Computed values

| Crystal | Space group | System | expt. | Functional | Result |
|---|---|---|---|---|---|
| LaMg5Cu2 | Immm | - | - | DFT-r2SCAN | width of hyperbolic range 0.00 eV; mean interband ε2 from 800 to 2500 nm 39 |
| C16H28Co2N2O22P4 | P-1 | - | - | r2SCAN+rVV10 | electrons per atom (filled shells, N 2p) 3.0; band centre from the valence band top (filled shells, N 2p) -7.71 eV; electrons per atom (filled shells, H 1s) 0.5; band centre from the valence band top (filled shells, H 1s) -7.93 eV; electrons per atom (filled shells, Co 3d) 7.2; band centre from the valence band top (filled shells, Co 3d) -1.79 eV |
| La4Zn2Al | R-3m | - | - | PET-MAD-S 1.6 (machine-learned potential) | energy of formation -0.25 eV/atom |
| Sc$_{2}$Br$_{2}$Cl | #12 | - | - | r2SCAN+rVV10 | mean Bader basin volume (Sc) 15.8 Å³; mean Bader basin volume (Br) 36.9 Å³; mean Bader basin volume (Cl) 27.9 Å³ |
| La$_{5}$Y$_{3}$ | #123 | - | - | DFT-r2SCAN | resistivity times mean free path along worst axis 99.2 ×10⁻¹⁶ Ω m² |
| NbMnP | #189 | - | - | DFT-r2SCAN | reflectance (450 nm) 52 %; reflectance (550 nm) 54 %; reflectance (633 nm) 57 %; reflectance (650 nm) 57 % |
| RhPtSn$_{2}$ | #164 | - | - | DFT-r2SCAN | interband ε2 (0.5 eV) 7.1; interband ε2 (0.75 eV) 5.4; interband ε2 (1 eV) 11; interband ε2 (1.25 eV) 25; interband ε2 (1.5 eV) 19; interband ε2 (2 eV) 9.6 |
| CaIrAs | #198 | - | - | DFT-r2SCAN | calculated band gap 0.00 eV |
| orthorhombic Bi$_{2}$Al$_{4}$O$_{9}$(100)/cubic BaSnO$_{3}$(110) interface | - | - | - | r2SCAN+rVV10 | work of separation 0.783 J/m²; shortest distance across 2.23 Å; interface dipole -1.79 eV |
| Ba$_{2}$FeIr$_{3}$O$_{12}$ | #166 | - | - | DFT-r2SCAN | sizes of spin moments (with spin-orbit coupling, Fe) 2.43 μB; sizes of spin moments (with spin-orbit coupling, Ir) 0.45 μB |
| LiAs3O8 | C2/m | -3% biaxial strain in the (001) plane | - | DFT-HSE06 | calculated smallest direct gap 3.629 eV |
| barium zirconate | #167 | - | BaZrO3 (Pm-3m): static permittivity = 43 (ceramic, at 1 MHz) | DFT-r2SCAN | static permittivity 53.3 |